| Crystal | Space group | Case | Method | Remark | Result | lab value |
|---|---|---|---|---|---|---|
| cubic CaYMgGa | No. 216 | - | r2SCAN | - | energy above hull (E_hull) 114 meV per atom; energy of cohesion 3.01 eV atom⁻¹; total DOS at the Fermi energy 0.40 per eV per atom; γ_band 3.80 mJ/(mol K²); ρ_calc 3.64 g/cm^3 | - |
| amorphous FeTaBC (atomic ratio Fe:Ta:B:C = 69:16:5:10) | - | - | r2SCAN | a learned potential made the glass | vibrational entropy at 300 K 3.32 k_B per atom; ZPVE 44.3 meV per atom | - |
| G-phase Ti₆Ni₇Al₁₆ | - | - | r2SCAN+DMFT at 600 K with a fixed double counting | - | minimum of the magnetic-ion character at the VBM and at the CBM (DMFT, 0 if gapless or if the gap is set by a wide band) 0.00 %; electronic heat capacity coefficient by DMFT 25.2 mJ/(mol K²) | - |
| tetragonal AgAu₂In | No. 123 | - | PBEsol | - | min. optical phonon freq. at Γ (imag. as negative) 31.59 cm^-1; directionally averaged linear coefficient of thermal expansion (CTE) at 300 K 23.28 ×10⁻⁶ K⁻¹; mean Gruneisen parameter ⟨γ⟩ (300 K) 3.774; Cp at 300 K 106.60 J/(mol K); entropy at 298.15 K 199.68 J/(mol K) | - |
| MgMoN2 | P63/mmc | at 3 GPa | PBEsol | - | entropy at 298.15 K 48.00 J/(mol K) | - |
| orthorhombic Fe₂PdP | No. 63 | - | r2SCAN | - | energy above hull (E_hull) 91 meV per atom; energy of cohesion 4.46 eV atom⁻¹; total DOS at the Fermi energy 0.34 per eV per atom; γ_band 3.20 mJ/(mol K²); ρ_calc 8.14 g/cm^3 | - |
| tetragonal Ti₂Co₅NiAl₄ | No. 139 | +0.5% [001] uniaxial strain | PBEsol+DMFT | - | γel 31.50 mJ/(mol K²) | - |
| hexagonal TiSSe | No. 186 | - | PBEsol+DMFT | - | γel 1.458 mJ/(mol K²) | - |
| Ir5Co | Cmmm | - | PBEsol+DMFT | - | γel 16.884 mJ/(mol K²) | - |
| hexagonal NiPdSi | No. 189 | - | PBEsol+DMFT at 600 K with a fixed double counting | - | minimum of the magnetic-ion character at the VBM and at the CBM (DMFT, 0 if gapless or if the gap is set by a wide band) 0.00 %; electronic heat capacity coefficient by DMFT 1.92 mJ/(mol K²) | - |
| V3Mo | Fm-3m | - | r2SCAN | - | energy above hull (E_hull) 14 meV per atom; energy of cohesion 4.98 eV atom⁻¹; total DOS at the Fermi energy 1.31 per eV per atom; γ_band 12.32 mJ/(mol K²); ρ_calc 7.42 g/cm^3 | - |
| orthorhombic MgGeO₃ | No. 61 | - | r2SCAN | - | phonon entropy Sph(50 K) 3.0 J/(mol K); phonon entropy Sph(100 K) 15.0 J/(mol K); phonon entropy Sph(200 K) 49.0 J/(mol K); phonon entropy Sph(298 K) 80.5 J/(mol K); phonon entropy Sph(600 K) 152.0 J/(mol K); phonon entropy Sph(1000 K) 212.0 J/(mol K) | MgGeO3 (phase not stated): standard entropy = 70.5 J/(mol K) (298 K) |
| rhombohedral Ni₃Ga₂Al₂ | No. 166 | - | r2SCAN | - | energy above hull (E_hull) 35 meV per atom; energy of cohesion 4.35 eV atom⁻¹; total DOS at the Fermi energy 0.39 per eV per atom; γ_band 6.37 mJ/(mol K²); ρ_calc 6.76 g/cm^3 | - |
| tetragonal Hf₈AgZn₃ | No. 123 | - | r2SCAN | - | energy above hull (E_hull) 0.0 meV per atom; energy of cohesion 5.03 eV atom⁻¹; total DOS at the Fermi energy 0.60 per eV per atom; γ_band 16.8 mJ/(mol K²); ρ_calc 12.13 g/cm^3; formation enthalpy with spin-orbit coupling -0.179 eV atom⁻¹ | - |
| rhombohedral YMgAu₄Al₂ | No. 166 | - | r2SCAN | - | energy above hull (E_hull) 52 meV per atom; energy of cohesion 3.97 eV atom⁻¹; total DOS at the Fermi energy 0.36 per eV per atom; γ_band 6.80 mJ/(mol K²); ρ_calc 10.73 g/cm^3; formation enthalpy with spin-orbit coupling -0.656 eV atom⁻¹ | - |
| IrIn2Sn | Cmcm | - | r2SCAN | - | energy above hull (E_hull) 124 meV per atom; energy of cohesion 3.96 eV atom⁻¹; total DOS at the Fermi energy 0.33 per eV per atom; γ_band 3.12 mJ/(mol K²); ρ_calc 10.6 g/cm^3; formation enthalpy with spin-orbit coupling -0.154 eV atom⁻¹ | - |